DFT results

We ran DFT-r2SCAN on tetragonal La2MnPt3Ga4 (P-4m2, no. 115) and found that its Pt 5d orbital occupancy per atom is 8.9, its centroid of the occupied Pt 5d PDOS (EF = 0) is -3.55 eV, its Ga 4s orbital occupancy per atom is 1.2, its centroid of the occupied Ga 4s PDOS (EF = 0) is -6.63 eV, its Ga 4p orbital occupancy per atom is 2.2 and its centroid of the occupied Ga 4p PDOS (EF = 0) is -2.90 eV.

We ran DFT-r2SCAN on cubic Tl4CaU3O12 (Im-3m, no. 229) and found that its U 5f orbital occupancy per atom is 2.5, its centre of gravity of the occupied U 5f states with respect to the top of the valence band is -2.08 eV, its O 2p orbital occupancy per atom is 4.6 and its centre of gravity of the occupied O 2p states with respect to the top of the valence band is -2.27 eV.

We ran r2SCAN+rVV10 on monoclinic Al2SnBr8 (C2/m, no. 12) and found that its Al 3p orbital occupancy per atom is 1.6, its Sn 5s orbital occupancy per atom is 2.0, its centre of gravity of the occupied Sn 5s states with respect to the top of the valence band is -4.77 eV, its Sn 5p orbital occupancy per atom is 1.4, its Br 4p orbital occupancy per atom is 5.3 and its centre of gravity of the occupied Br 4p states with respect to the top of the valence band is -2.07 eV.

We ran DFT-r2SCAN on Sr2Pd4ZnSb3 (P-4m2) and found that its Pd 4d orbital occupancy per atom is 9.5, its centroid of the occupied Pd 4d PDOS (EF = 0) is -3.32 eV, its Zn 3d orbital occupancy per atom is 10, its centroid of the occupied Zn 3d PDOS (EF = 0) is -7.53 eV, its Sb 5s orbital occupancy per atom is 1.6 and its centroid of the occupied Sb 5s PDOS (EF = 0) is -9.89 eV.

When LaPd2In4 (Pnma) is calculated with DFT-r2SCAN, the In 5s orbital occupancy per atom is 1.1, the centroid of the occupied In 5s PDOS (EF = 0) is -5.61 eV, the In 5p orbital occupancy per atom is 1.9 and the centroid of the occupied In 5p PDOS (EF = 0) is -2.86 eV.

We ran DFT-r2SCAN on monoclinic Ce2Re2Si2C (C2/m, no. 12) and found that its Si 3p orbital occupancy per atom is 2.8, its centroid of the occupied Si 3p PDOS (EF = 0) is -3.20 eV, its C 2p orbital occupancy per atom is 3.0 and its centroid of the occupied C 2p PDOS (EF = 0) is -3.95 eV.

When trigonal ScHfAg2Sn2 (P3m1, no. 156) is calculated with DFT-r2SCAN, the Sc 3d orbital occupancy per atom is 1.9, the centroid of the occupied Sc 3d PDOS (EF = 0) is -1.94 eV, the Hf 5d orbital occupancy per atom is 3.1, the centroid of the occupied Hf 5d PDOS (EF = 0) is -2.38 eV, the Ag 4d orbital occupancy per atom is 9.7 and the centroid of the occupied Ag 4d PDOS (EF = 0) is -5.91 eV.

When monoclinic RbFe3P3O8F6 (C2/c, no. 15) is calculated with r2SCAN+U, the Rb 4p orbital occupancy per atom is 6.0, the centre of gravity of the occupied Rb 4p states with respect to the top of the valence band is -10.85 eV, the Fe 3d orbital occupancy per atom is 6.2, the centre of gravity of the occupied Fe 3d states with respect to the top of the valence band is -3.42 eV, the P 3p orbital occupancy per atom is 1.0 and the centre of gravity of the occupied P 3p states with respect to the top of the valence band is -7.44 eV.